Calculated properties

r2SCAN+SOC run on thallium copper tantalum sulfide TlCu2TaS4 in #40, holes finished: peak τ-scaled power factor σS²/τ at room temperature = 13 ×10¹⁰ W/(m K² s), peak τ-scaled power factor σS²/τ at 600 K = 24 ×10¹⁰ W/(m K² s), peak τ-scaled power factor σS²/τ at 900 K = 29 ×10¹⁰ W/(m K² s)
r2SCAN+rVV10 run on Pbam PbZrO3(001) on Pnma SrZrO3(010) finished: interface separation energy = 2.78 J m⁻², minimum distance across the interface d_min = 2.07 angstrom, interface dipole = 1.68 eV
r2SCAN with HSE06's shift run on Si0.7Al0.22Ba0.08O0.831N0.653 glass (remark: a learned potential made the glass) finished: calculated optical band gap (Tauc) = 4.954 eV, refractive index at 633 nm = 1.787
r2SCAN run on intermetallic MgZr4Rh5 in #123 finished: per-atom electron population of the occupied Zr(4d) states = 2.9, barycentre of the filled part of the Zr 4d band referenced to the Fermi energy = -3.16 eV, per-atom electron population of the occupied Rh(4d) states = 8.4, barycentre of the filled part of the Rh 4d band referenced to the Fermi energy = -3.17 eV
r2SCAN+rVV10 run on potassium calcium tin sulfide K2CaSnS4 in #121 finished: volume per atom = 26 A^3/atom
r2SCAN run on LaTiPO in #129 finished: ħω_p = 2.90 eV, Fermi velocity v_F (rms) = 3.59 ×10⁵ m/s, bulk resistivity × electron mean free path = 21.4 ×10⁻¹⁶ Ω m², min. plasma freq. = 0.48 eV, highest plasma frequency ω_p in any direction = 3.54 eV, resistivity–mean free path product along the best axis = 14.4 ×10⁻¹⁶ Ω m²
r2SCAN+rVV10 run on bismuth tin oxide Bi2SnO4 in #2 finished: density = 8.22 g cm⁻³, decomposition energy (negative if stable) = 72 meV atom⁻¹, crystal binding energy relative to isolated atoms = 4.28 eV atom⁻¹
HSE06 run on Cd4MnPd5 in P4/mmm, no spin (remark: doubtful: the cell isn't fully relaxed) finished: volume per atom = 16 A^3/atom
r2SCAN+rVV10 run on C14H14IMnO6 in #4 finished: formation energy relative to the convex hull = 298 meV atom⁻¹, crystal binding energy relative to isolated atoms = 4.83 eV atom⁻¹, density = 1.98 g cm⁻³, SOC-corrected formation energy = -0.310 eV atom⁻¹
r2SCAN+U run on strontium cobalt oxide Sr2Co2O5 in #123 finished: electron band mass = 0.79 m_e
r2SCAN run on SrCa3La2Sb2O12 in #1 finished: elastic stiffness C11 = 220 GPa, elastic stiffness C12 = 107 GPa, elastic stiffness C13 = 85.8 GPa, elastic stiffness C22 = 217 GPa, elastic stiffness C23 = 80.3 GPa, elastic stiffness C33 = 219 GPa
r2SCAN run on Sc3AsS in #62 finished: elastic stiffness C44 = 71.3 GPa, elastic stiffness C55 = 45.9 GPa, elastic stiffness C66 = 80.4 GPa
r2SCAN+U run on TaVO5 in Pnma finished: ion-clamped dielectric constant = 4.38
r2SCAN run on NdScSi in I4/mmm, neutral Sc vacancy, Sc-rich finished: defect formation enthalpy ΔH_f = 1.6 eV
r2SCAN run on Cu3Se2Cl in #9 finished: avg. Bader charge (Cu) = 0.56 e, avg. Bader charge (Se) = -0.53 e, avg. Bader charge (Cl) = -0.62 e
r2SCAN+rVV10 run on Ba5P2O2 in #46 finished: formation energy relative to the convex hull = 20 meV atom⁻¹, crystal binding energy relative to isolated atoms = 4.61 eV atom⁻¹, density = 4.69 g cm⁻³
vdW-DF-C09 run on Sr2Pd6BSi in #166 finished: electronic density of states near the Fermi level (within about 0.4 eV) = 0.407 states/eV per atom
r2SCAN run on potassium copper oxide K3Cu2O4 in #63 finished: EFG V_zz (O) = 8.75 ×10²¹ V/m², EFG asymmetry parameter η at the O site = 0.82, O quadrupolar coupling constant C_Q (absolute value) = 5.42 MHz, frequency of the uppermost O NQR line = 1.48 MHz
r2SCAN+rVV10 run on C21H19N3O4 in #1 finished: elastic stiffness C44 = 8.0 GPa, elastic stiffness C55 = 7.7 GPa, elastic stiffness C66 = 6.9 GPa, elastic stiffness C14 = 0.0 GPa, elastic stiffness C15 = 0.8 GPa, elastic stiffness C16 = 0.5 GPa
r2SCAN+rVV10 run on potassium lead selenide K6PbSe4 in #186, (10-10) slab finished: VBM depth below vacuum = 3.0 eV
HSE06 run on Mo2O3 in R-3c, Mo 3d5/2 core level finished: binding energy relative to the valence band maximum = 227.41 eV
r2SCAN+rVV10 run on Ge34Te16Se50 glass (at.%) (remark: a learned potential made the glass) finished: vibrational specific heat (harmonic, T = 500 K) = 0.289 kJ/(kg K), vibrational specific heat (harmonic, T = 600 K) = 0.291 kJ/(kg K)
perturbation theory (r2SCAN) run on CuBSeS in #9 finished: ε_∞ (AMSET input) = 8.4
r2SCAN run on defect spinel Zn2Ti3O8, absolute temperature 300 K finished: third-order force as a percentage of the second-order force for classical thermal displacements = 15, percentage of the inverse lifetime of heat-carrying phonons due to four-phonon collisions = 6, Wigner coherence term as a percentage of total κ_L = 7